Simulation summary

With r2SCAN, we obtain for La2MnCo3P4 (P-4m2) a cell volume V (Z = 1) of 150.6 Å³.

Calculations on Mg2ZnCdTi2O8 (Imm2) with r2SCAN+D3(BJ)-ATM yield a unit-cell volume of 312.3 Å³, a number of atoms in the cell of 28 and a volume per atom of 11.16 Å³.

Calculations on Hg4SeTe3 (Pm) with r2SCAN yield a unit cell volume of 272.2 Å³ and a number of formula units Z of 1.

Calculations on strontium tin oxide (Sr2SnO4) (Cmce) with r2SCAN yield a unit-cell volume of 416.2 Å³ and a number of atoms in the cell of 28.